DFT results

O12Pa3SbTl4 (Im-3m, no. 229)
functional: r²SCAN shifted to the HSE06 gap
energy at which direct absorption first reaches 10 per micrometre: 3.81 eV
direct contribution to the absorption coefficient at 589 nm: 0.00 per μm
ideal solar cell efficiency for a 0.5 μm thick absorber with direct absorption only: 0.7 %